Formula & Space group & Theory & Remark & Magnetic moment [μB/formula unit] \\
\hline
Pt7Sn8ReS8 & P1 & r2SCAN meta-GGA & - & 0.00 \\
PbSbVO5 & #2 & PBE+U & - & 0.00 \\
CoLaBaO4 & #129 & r2SCAN meta-GGA & - & 0.00 \\
GdPd2Ga3 & P6/mmm & GGA-PBEsol & other calculations of this phase find no net moment & 7.03 \\
CrMn2SiS6 & #146 & HSE06 hybrid DFT & another spin order may be lower & 12.0 \\
RuMnLaSi2 & #119 & DFT-LDA & - & 2.37 \\
La2ScFeO6 & P4/mmm & HSE06 hybrid DFT & another spin order may be lower & 3.0 \\
FeRbCsH4 & #119 & PBEsol+SOC & another spin order may be lower & 2.00 \\
OsU2Si & #139 & r2SCAN meta-GGA & - & 0.00 \\
Sn6Fe6Sc & #191 & r2SCAN meta-GGA & - & 0.00 \\
MnBaAs2O8 & #12 & PBE0 & other calculations of this phase find no net moment & 3.0 \\
BeSrGeO4 & #9 & HSE06 hybrid DFT & - & 0.00 \\
MgLiSb & #62 & r2SCAN+rVV10 & - & 0.00 \\
Bi4TlO4Cl7 & #20 & HSE06+D3 & - & 0.00 \\
PrAsO4 & #88 & OFR2 & other calculations of this phase find no net moment & 2.00 \\
AlNi3Si2 & #191 & r2SCAN meta-GGA & - & 0.00 \\
Fe2K2CsO4 & #63 & PBE+U & another spin order may be lower & 7.00 \\
GaFe3 & #223 & r2SCAN meta-GGA & - & 7.59 \\
HfSn6O8 & R-3 & r2SCAN meta-GGA & - & 0.00 \\
Zn9Cu6Te2 & #115 & r2SCAN+rVV10 & - & 0.00 \\
Nb4Hf2Ge6Sb5Te & #129 & r2SCAN meta-GGA & - & 0.00 \\
Heusler GaFe2Ti & - & PBEsol+SOC & - & 0.9 \\
Hf2GeN & #194 & r2SCAN meta-GGA & - & 0.00 \\
Bi2La4O & #139 & r2SCAN meta-GGA & - & 0.00 \\